V3MoO6 (R32) | r2SCAN | cell volume V (hexagonal axes) 615.0 Å³ | number of formula units Z 6 | volume per atom 10.25 Å³
Sr2Au2Ga3 (C2/m) | r2SCAN | unit cell volume 344.8 Å³ | number of formula units Z 2
WCu4Al3 (P4/mmm) | r2SCAN+SOC | volume of the unit cell 104.1 Å³ | number of atoms in the cell 8 | volume per atom 13.01 Å³
bilayer nickelate La-326 | PBEsol | unit-cell volume (22 atoms) 294.1 Å³